{"compound": "BaAuSF", "space_group": "Cmme, orthorhombic", "system": "N_S", "method": "r2SCAN with HSE06 band edges", "emission width at 300 K (hole capture at charge -1) [eV]": 0.36}
{"compound": "Mg3BiN", "space_group": "Pm-3m", "system": "interstitial Bi", "method": "r2SCAN with HSE06 band edges", "remark": "further charges may be stable", "emission width at 300 K (hole capture at charge +2) [eV]": 0.30}